HSE run on PbFeCl5 [C2/c] finished: maximum magnitude of the atomic-sphere moment μ(Fe) = 3.94 Bohr magnetons, maximum magnitude of the atomic-sphere moment μ(Cl) = 0.14 Bohr magnetons
HSE run on OsSr₃N₃ [No. 63] finished: maximum magnitude of the atomic-sphere moment μ(Os) = 0.32 Bohr magnetons, maximum magnitude of the atomic-sphere moment μ(N) = 0.12 Bohr magnetons
HSE run on MnYbNaO₃ [No. 63] finished: maximum magnitude of the atomic-sphere moment μ(Mn) = 3.74 Bohr magnetons, maximum magnitude of the atomic-sphere moment μ(Yb) = 0.97 Bohr magnetons
HSE run on Na2MnCl6 [R-3] finished: maximum magnitude of the atomic-sphere moment μ(Mn) = 3.20 Bohr magnetons
HSE run on NpRb₂O₂Br₄ [No. 12] finished: maximum magnitude of the atomic-sphere moment μ(Np) = 0.82 Bohr magnetons
HSE run on Cu₂O₃ [No. 167] finished: maximum magnitude of the atomic-sphere moment μ(Cu) = 1.05 Bohr magnetons
HSE run on ThAg₃I₂Cl₆ [No. 12] finished: maximum magnitude of the atomic-sphere moment μ(I) = 0.15 Bohr magnetons, maximum magnitude of the atomic-sphere moment μ(Ag) = 0.12 Bohr magnetons
HSE run on BaGdNiFeO5 [P4mm] finished: maximum magnitude of the atomic-sphere moment μ(Gd) = 6.90 Bohr magnetons, maximum magnitude of the atomic-sphere moment μ(Fe) = 3.76 Bohr magnetons, maximum magnitude of the atomic-sphere moment μ(Ni) = 1.60 Bohr magnetons, maximum magnitude of the atomic-sphere moment μ(O) = 0.16 Bohr magnetons
HSE run on Rb3NiO3 [Cmcm] finished: maximum magnitude of the atomic-sphere moment μ(Ni) = 1.80 Bohr magnetons, maximum magnitude of the atomic-sphere moment μ(O) = 0.38 Bohr magnetons
HSE run on Mg₂AgTl₃F₉ [No. 12] finished: maximum magnitude of the atomic-sphere moment μ(Ag) = 0.64 Bohr magnetons, maximum magnitude of the atomic-sphere moment μ(F) = 0.10 Bohr magnetons
HSE run on C11H15CuN3O5 [P-1] finished: maximum magnitude of the atomic-sphere moment μ(Cu) = 0.73 Bohr magnetons
HSE run on VTa₂Mg₂O₈ [No. 15] finished: maximum magnitude of the atomic-sphere moment μ(V) = 2.22 Bohr magnetons
HSE run on ZrICl2 [Cmcm] finished: maximum magnitude of the atomic-sphere moment μ(Zr) = 0.23 Bohr magnetons
HSE run on Cu₃K₂P₄O₁₂F₄ [No. 14] finished: maximum magnitude of the atomic-sphere moment μ(Cu) = 0.79 Bohr magnetons
HSE run on Rb2NaFeOF5 [I4mm] finished: maximum magnitude of the atomic-sphere moment μ(Fe) = 3.10 Bohr magnetons, maximum magnitude of the atomic-sphere moment μ(O) = 0.13 Bohr magnetons
HSE run on AgFeSe₂O₆ [No. 33] finished: maximum magnitude of the atomic-sphere moment μ(Fe) = 4.06 Bohr magnetons
HSE run on CuC₄N₁₀H₁₀Cl₂ [No. 2] finished: maximum magnitude of the atomic-sphere moment μ(Cu) = 0.69 Bohr magnetons
HSE run on ordered Ba₀.₂₅Sr₀.₇₅MoO₃ [No. 129] finished: maximum magnitude of the atomic-sphere moment μ(Mo) = 1.36 Bohr magnetons
HSE run on TaCuO₃F [No. 2] finished: maximum magnitude of the atomic-sphere moment μ(Cu) = 0.77 Bohr magnetons, maximum magnitude of the atomic-sphere moment μ(O) = 0.11 Bohr magnetons
HSE run on Li6CoBr6Cl2 [R-3m] finished: maximum magnitude of the atomic-sphere moment μ(Co) = 2.68 Bohr magnetons
HSE run on LiPdH2F8 [P-1] finished: maximum magnitude of the atomic-sphere moment μ(Pd) = 0.41 Bohr magnetons, maximum magnitude of the atomic-sphere moment μ(F) = 0.17 Bohr magnetons
HSE run on ordered Rb₀.₂₅K₀.₇₅O₂ [No. 139] finished: maximum magnitude of the atomic-sphere moment μ(O) = 0.32 Bohr magnetons
HSE run on U₄Rb₃O₁₂ [No. 166] finished: maximum magnitude of the atomic-sphere moment μ(U) = 0.91 Bohr magnetons